[r²SCAN+rVV10] Ag2HgSiSe4 [I-42m], (102)-oriented surface, atoms: as cut: VBM depth below vacuum (semi-local functional) = 5.45 eV, surface electron affinity (semilocal DFT) = 5.05 eV
[r²SCAN with HSE06 band edges] MgB2C2 [Cmce], H interstitial: (1+/1-) defect level above the top of the valence band = 1.32 eV, (1+/1-) defect level below the bottom of the conduction band = 0.57 eV